r²SCAN+rVV10 run on Cu₂Ga₂Te₃Se (C2, No. 5) finished: conventional cell volume = 407.8 Å³, number of formula units Z = 2